Simulation summary

| compound | symmetry | theory | remark | E_f [eV/atom] | observed |
|---|---|---|---|---|---|
| InCuSSe | Cc | r²SCAN | - | -0.6 | - |
| GaN | P6_3/mmc | vdW-DF3-opt1 | - | 0.0 | GaN (P63mc): formation enthalpy -37.7 kcal/mol (N2 equilibrium pressure) |
| Ga6AuSr | P4/mmm | MS-PBEl | - | -0.4 | - |
| Ga3Be2Ni6Ti | P4mm | r²SCAN | - | -0.4 | - |
| SrYPt10 | Pmmm | r²SCAN | - | -0.7 | - |
| ZnNi6Y12 | Im-3 | r²SCAN | - | -0.3 | - |
| MgSe | Fm-3m | r²SCAN | - | -1.3 | MgSe (phase not stated): formation enthalpy -272.9 kJ/mol |
| Ca2SiS4 | P2_1/m | r²SCAN | - | -1.7 | - |
| In(IO3)3 | R-3 | r2SCAN+rVV10 | - | -0.7 | - |
| Bi2Rh | C2/m | HSE06 | - | -0.3 | - |
| ScCl3 | R-3 | SCAN | - | -2.5 | formation enthalpy -925.1 kJ/mol (298 K) |
| GaAl3N4 | Amm2 | MACE-MPA-0 (machine-learned potential) | - | -1.2 | - |
| Ru2SrTe5 | P2_1/c | r²SCAN | - | -0.8 | - |
| AgLi2AsS4 | I-42m | r²SCAN | - | -0.7 | - |
| SnLa3Sb4S12 | P1 | r2SCAN+rVV10 | - | -1.1 | - |
| Cs2HgSnS4 | C2/m | r2SCAN+rVV10 | - | -0.9 | - |
| Ca2GeSb2 | Cmc2_1 | PET-OMat-S (machine-learned potential) | - | -0.6 | - |
| CuIr2Ta | I4/mmm | r2SCAN+SOC | doubtful: it includes the strain energy of another functional's geometry | -0.5 | - |
| ZnCd2MgTe4 | Cm | BEEF-vdW | - | -0.6 | - |
| PtY2Te | R3m | r2SCAN+SOC | - | -1.4 | - |
| CuPd2La3 | P2_1/m | r²SCAN | - | -0.6 | - |
| Rb2La2PuO6 | C2/m | r2SCAN+U | - | -3.0 | - |
| Al2ZrSc2 | Cmcm | r²SCAN | - | -0.4 | - |
| Ti7ZrS8 | P-6m2 | PET-MAD-S 1.6 (machine-learned potential) | - | -1.7 | - |